When a Co-for-Hf substitution in orthorhombic perovskite HfO3Sr (Pnma) is calculated with r²SCAN with HSE06 band edges, the (3+/2+) thermodynamic transition level above the valence band edge is 0.00 eV, the (3+/2+) thermodynamic transition level below the conduction band edge is 5.85 eV, the (2+/+) thermodynamic transition level above the valence band edge is 0.72 eV, the (2+/+) thermodynamic transition level below the conduction band edge is 5.13 eV, the (+/0) thermodynamic transition level above the valence band edge is 1.15 eV and the (+/0) thermodynamic transition level below the conduction band edge is 4.71 eV.
We ran HSE06 hybrid DFT on the Zr-Ge pair (Zr_Al–Ge_Al) in wurtzite AlN (P6_3mc) (remark: the host may rearrange around Ge_Al–Zr_Al(-2)) and found that its (-/2-) thermodynamic transition level above the valence band edge is 5.27 eV and its (-/2-) thermodynamic transition level below the conduction band edge is 0.33 eV.
We ran PBE0 on C on N's site next to a vacancy of N in BN (F-43m) (remark: C_N–v_N can rearrange into a lower defect) and found that its (2+/+) thermodynamic transition level above the valence band edge is 1.55 eV, its (+/0) thermodynamic transition level above the valence band edge is 1.79 eV, its (0/-) thermodynamic transition level above the valence band edge is 5.68 eV and its (-/2-) thermodynamic transition level above the valence band edge is 5.69 eV.
When a C-for-O substitution in Ca4O19P6 (P-1) (Wyckoff 2i, at 0.39 0.73 0.72 in direct coordinates) is calculated with r²SCAN with HSE06 band edges, the (2+/+) thermodynamic transition level above the valence band edge is 2.25 eV, the (2+/+) thermodynamic transition level below the conduction band edge is 5.18 eV, the (+/0) thermodynamic transition level above the valence band edge is 2.64 eV, the (+/0) thermodynamic transition level below the conduction band edge is 4.80 eV, the (0/-) thermodynamic transition level above the valence band edge is 2.98 eV and the (0/-) thermodynamic transition level below the conduction band edge is 4.46 eV.
When a Ba self-interstitial in Ba5Bi2O10 (Cc) is calculated with HSE06 hybrid DFT (remark: further charges may be stable), the (2+/0) thermodynamic transition level above the valence band edge is 1.82 eV and the (2+/0) thermodynamic transition level below the conduction band edge is 0.96 eV.
When O on N's site in Sr5Ti2N6 (C2/c) (site 8f at 0.06 0.48 0.38) is calculated with r²SCAN with HSE06 band edges (remark: further charges may be stable), the (+/0) thermodynamic transition level above the valence band edge is 2.21 eV.
When an O-for-F substitution in CaF2 (Fm-3m) is calculated with PBE0 (remark: the host may rearrange around O_F(+2); the host may rearrange around O_F(+1)), the (2+/+) thermodynamic transition level above the valence band edge is 1.25 eV.
We ran r²SCAN with HSE06 band edges on K on Er's site in K3ErSi3O8(OH)2 (Pnma) (remark: further charges may be stable; 4f levels left out) and found that its (-/2-) thermodynamic transition level above the valence band edge is 2.92 eV and its (-/2-) thermodynamic transition level below the conduction band edge is 3.61 eV.